First-principles data

With r²SCAN+rVV10, we obtain for a film of Sn(100) on HfO<sub>2</sub>(−111) (baddeleyite structure) an interface spacing of 2.31 Å. With MACE-MPA-0 (machine-learned potential), we obtain for CaScCu<sub>2</sub>Ga<sub>2</sub> [P-3m1] a wavenumber of the lowest-lying optical phonon at the Brillouin zone centre (negative if imaginary) of 85.64 cm⁻¹. Calculations on a phosphorus interstitial in chalcopyrite ZGP (growth conditions giving the lowest defect formation energy) with r²SCAN with HSE06 band edges yield a defect formation energy at the valence band maximum (q = +3) of 3.37 eV, a defect formation energy at the valence band maximum (q = +2) of 2.73 eV, a defect formation energy at the valence band maximum (q = +1) of 2.52 eV, a defect formation energy at the valence band maximum (q = 0) of 3.40 eV, a defect formation energy at the valence band maximum (q = -1) of 4.40 eV and a defect formation energy at the valence band maximum (q = -2) of 6.92 eV. With DFT-r2SCAN, we obtain for La3SnO6 [R-3] an enthalpy of formation of -3.1 eV per atom.